Simulation summary

1. MgMnF6 (space group R-3), temperature: 300: Boltzmann equation in PET-OMat, on a structure that the potential relaxed and DFT didn't mean phonon thermal conductivity κph at room temperature from the Peierls-Boltzmann equation with a learned interatomic potential 5.95 W m⁻¹ K⁻¹, κL along the highest-κL direction (BTE, MLIP, 300 K) 7.20 W m⁻¹ K⁻¹, lattice thermal conductivity along the least conductive direction at room temperature (BTE, machine-learned potential) 5.33 W m⁻¹ K⁻¹, κL anisotropy (max/min) at room temperature from the phonon BTE with an ML potential 1.35, isotopically pure mean κL at room temperature (MLIP, BTE) 5.96 W m⁻¹ K⁻¹, average phonon linewidth as a percentage of frequency at room temperature from a BTE calculation with a machine learning potential (MLP) 2.42 %
2. spinel MgCo2O4, temperature: 300: Boltzmann equation in PET-MAD, on a structure that the potential relaxed and DFT didn't mean phonon thermal conductivity κph at room temperature from the Peierls-Boltzmann equation with a learned interatomic potential 73.82 W m⁻¹ K⁻¹, κL along the highest-κL direction (BTE, MLIP, 300 K) 73.82 W m⁻¹ K⁻¹, lattice thermal conductivity along the least conductive direction at room temperature (BTE, machine-learned potential) 73.82 W m⁻¹ K⁻¹, κL anisotropy (max/min) at room temperature from the phonon BTE with an ML potential 1.00, isotopically pure mean κL at room temperature (MLIP, BTE) 74.70 W m⁻¹ K⁻¹, average phonon linewidth as a percentage of frequency at room temperature from a BTE calculation with a machine learning potential (MLP) 0.39 %